BaV₃O₈ (P2₁/m, #11) by r2SCAN, quasi-harmonic to first order → mean linear thermal expansion at 300 K by r2SCAN 9.6 10⁻⁶/K, mean linear thermal expansion from 300 to 1000 K by r2SCAN 10.5 10⁻⁶/K, mean Grüneisen parameter at 300 K by r2SCAN 0.85, thermal pressure coefficient at 300 K by r2SCAN 1.93 MPa/K
LiNi4Zn8 (I4/mmm) by r2SCAN, quasi-harmonic to first order → mean linear thermal expansion at 300 K by r2SCAN 14.2 10⁻⁶/K, mean linear thermal expansion from 300 to 1000 K by r2SCAN 14.9 10⁻⁶/K, mean Grüneisen parameter at 300 K by r2SCAN 1.51, thermal pressure coefficient at 300 K by r2SCAN 4.41 MPa/K
HfZr₂C₂ (C2/m, #12) by r2SCAN, quasi-harmonic to first order → mean linear thermal expansion at 300 K by r2SCAN 5.2 10⁻⁶/K, mean linear thermal expansion from 300 to 1000 K by r2SCAN 6.13 10⁻⁶/K, mean Grüneisen parameter at 300 K by r2SCAN 1.20, thermal pressure coefficient at 300 K by r2SCAN 2.59 MPa/K